Simulation summary

According to r2SCAN+rVV10, ZnSe (110) on Cs2O (0001) has a work of separation (WoS) of 0.253 J/m^2, a minimum atom–atom distance between film and substrate of 3.58 Å and an interfacial dipole shift of 1.87 eV.
At the r2SCAN+rVV10 level, LuPd (110) on ZnGeP2 (110) (remark: this method failed a lab check: work of separation) shows a work of separation (WoS) of 1.95 J/m^2.
At the r2SCAN+rVV10 level, I-42d AgInSe2(101) on P-4m2 HgCdTe2(100) [zincblende (110)] shows a work of separation (WoS) of 0.53 J/m^2, a minimum atom–atom distance between film and substrate of 2.70 Å and an interfacial dipole shift of 0.40 eV.
At the r2SCAN+rVV10 level, In (001) on Sc3InN (110), lattice match 3 shows a work of separation (WoS) of 1.76 J/m^2, a minimum atom–atom distance between film and substrate of 2.87 Å and a Φ(film) − Φ(substrate) of 1.18 eV.
According to r2SCAN+rVV10, Ta (110) on LiNbO3 (11-20) (remark: this method failed a lab check: work of separation) has a work of separation (WoS) of 2.77 J/m^2.
According to r2SCAN+rVV10, Ag (100) on RbH (100), lattice match 2 (remark: this method failed a lab check: work of separation) has a work of separation (WoS) of 0.520 J/m^2.
At the r2SCAN+rVV10 level, cubic ZrO2 (110) on AlGaAs2 (100) [zincblende (110)] shows a work of separation (WoS) of 1.17 J/m^2, a minimum atom–atom distance between film and substrate of 1.72 Å and an interfacial dipole shift of -1.66 eV.
At the r2SCAN+rVV10 level, c-BN (100) on RuS2 (100) shows a work of separation (WoS) of 1.23 J/m^2.